In8Bi (#139) by r2SCAN → average volume of indium atoms by Bader partitioning 26.8 Å3, average volume of bismuth atoms by Bader partitioning 31.6 Å3
Li6H4O (Cmcm) by r2SCAN → occupation n_2p per O atom 5.5, occupied O 2p band center relative to the valence band maximum -1.32 eV, occupation n_1s per H atom 1.6, occupied H 1s band center relative to the valence band maximum -2.04 eV
Mg4AgAu (#12) by r2SCAN → real dielectric function ε1(633 nm) -21, ε″(633 nm) 23
CeAl2CmO6 (#44) by r²SCAN+U → Vzz at the Al nucleus -0.128 ×10²¹ V/m², electric field gradient asymmetry η at the aluminum nucleus 0.06, magnitude of CQ(Al) 0.452 MHz, highest ν_NQR(Al) 0.136 MHz
Heusler LiAg2Sn by r2SCAN → Ag 4d contribution to N(EF) in states per eV per Ag atom 0.052, Sn 5s contribution to N(EF) in states per eV per Sn atom 0.050, Sn 5p contribution to N(EF) in states per eV per Sn atom 0.56
rhombohedral Ge4As2Te7(0001) with a WC-type MoP(0001) overlayer by r²SCAN+rVV10 with HSE06 band edges (remark: this method failed a lab check: a barrier's change between two metals on one substrate) → hole barrier height -0.0138 eV
HfNbGa (#129) by r2SCAN → DOS(EF) (with SOC) 0.73 per eV per atom
monoclinic HfO2 (#14), O-site vacancy complexed with H at an interstitial site by PBE0 (remark: the atom fills the vacancy) → (+1/+3) defect level above the top of the valence band 2.64 eV, (−1/+1) defect level above the top of the valence band 5.51 eV
Ag2HgSbTe4 (#121) by BEEF-vdW → density of states N(E) averaged over approximately EF ± 0.2 eV 0.463 states/eV per atom
HfCoNiZn (#216) by r²SCAN with spin–orbit coupling → magneto-crystalline anisotropy energy density K_MCA 0.71 MJ/m³, E_MAE 0.24 meV per magnetic atom
Hf4C2AsTe (#187) by r2SCAN → DOS(EF) (with SOC) 0.29 per eV per atom
CaAu12 (#139) by r2SCAN → modulus of elasticity in shear 19.5 GPa, Young's modulus 55.6 GPa, lateral contraction ratio ν 0.42, crystal density 16 g/cc, hydrostatic bulk modulus 120 GPa, universal anisotropy factor AU 1.2
Mn3(P2S6)S (P3m1) by r²SCAN+rVV10 → volume per atom 22.2 Å³/atom
AgCrSe2 (#194) by r2SCAN → formation enthalpy -0.57 eV per atom
VAlB (#63) by r2SCAN → modulus of elasticity in shear 147 GPa, Young's modulus 347 GPa
Ca2NiIrZn (#44) by r2SCAN → unscreened Drude plasma frequency ħω_p 3.93 eV, lowest principal unscreened plasma frequency 3.20 eV, plasmonic quality factor −ε1/ε2 at 633 nm 0.15, solar absorptance of an opaque sample 47 %, VLT (10 nm film) 34 %, ⟨ε2^inter⟩ (800–2500 nm) 26
SrPb2SbAs (#160) by rev-vdW-DF2 → exfoliation energy normalised by in-plane area 28.0 meV/Å²
Sc6CuP2 (#189) by r2SCAN → magnetization M 0.61 μB/atom
Co(BrO4)2·6H2O (#164) by r²SCAN+rVV10 → distance to the convex hull 160 meV per atom, E_coh 3.26 eV per atom, crystal density 2.70 g/cc
RbCoTiS3 (P21/m) by r2SCAN → electron effective mass mn* (density of states) 1.7 mₑ, CB effective density of states at room temperature 5.7e+19 per cm³, splitting between the lowest CB and the next like-spin CB 0.07 eV, hole effective mass mh* 4.3 mₑ, valence band DOS mass 6.9 mₑ, hole effective density of states (Nv) at room temperature 4.6e+20 per cm³
FeRh4Ge2 (#166) by r2SCAN → absorption cross section per unit volume of a small sphere in water from 400 to 700 nm 12 μm²/μm³, absorption cross section per unit volume of a small sphere in water from 700 to 1350 nm 4.4 μm²/μm³
KSr2Nb3O9 (#164) by r2SCAN → Sr 4d contribution to N(EF) in states per eV per Sr atom 0.031, Nb 4d contribution to N(EF) in states per eV per Nb atom 0.86, O 2p contribution to N(EF) in states per eV per O atom 0.042
Ca2GeSi (#38) by r2SCAN → 11 component of the elastic stiffness tensor in Voigt notation 116 GPa, 12 component of the elastic stiffness tensor in Voigt notation 28.2 GPa, 13 component of the elastic stiffness tensor in Voigt notation 28.2 GPa, 22 component of the elastic stiffness tensor in Voigt notation 104 GPa, 23 component of the elastic stiffness tensor in Voigt notation 27.7 GPa, 33 component of the elastic stiffness tensor in Voigt notation 100 GPa
MoPt8 (I4/mmm) by HSE06 → volume per atom 15.1 Å³/atom
NbCoSi (#62) by r2SCAN → mean E_vac for a set of vacancies 2.83 eV
LiCl·H2O (#63), electrons in the conduction band by HSE06 with spin–orbit coupling → maximum power factor divided by relaxation time at room temperature 2.9 ×10¹⁰ W/(m K² s), maximum power factor divided by relaxation time at 600 K 7.9 ×10¹⁰ W/(m K² s), maximum power factor divided by relaxation time at 900 K 14 ×10¹⁰ W/(m K² s)
PbGaBrCl2 (#11) by r²SCAN+rVV10 → electron mass parallel to the b-axis 0.39 mₑ, CB effective mass me* at 4° from the a* direction 0.60 mₑ, electron effective mass me* at 4° from c 0.78 mₑ
Au3AgIn3Sb2 (#21) by r2SCAN → crystal density 9.877 g/cc, average nearest-neighbor distance 2.834 angstrom, unit-cell edge length a 6.558 angstrom, length of lattice vector b 19.66 angstrom, length of lattice vector c 6.710 angstrom
MgNi4O8 (#166), (10-11)-oriented surface, top layer 2 O, then 2 Ni, from the bulk band edges by r²SCAN+U → valence band maximum below the vacuum level 7.75 eV
LaNb3O9 (P21/m) by HSE06 → calculated smallest direct band-gap energy Eg,dir 4.07 eV, calculated SOC-corrected band gap 4.03 eV [experimental value: LaNb3O9 (perovskite): band gap = 3.22 eV]
PdSb2S4 (#14), free holes by HSE06 with spin–orbit coupling → S at carrier concentration 1e+18 cm⁻³ and T = 900 K 589 μV/K, S at carrier concentration 1e+19 cm⁻³ and T = 900 K 393 μV/K, S at carrier concentration 1e+20 cm⁻³ and T = 900 K 205 μV/K, S at carrier concentration 1e+21 cm⁻³ and T = 900 K 72 μV/K
L12 Fe3Ga (Pm-3m), +2% biaxial strain in the (001) plane by vdW-DF2 → calculated energy band gap 0.00 eV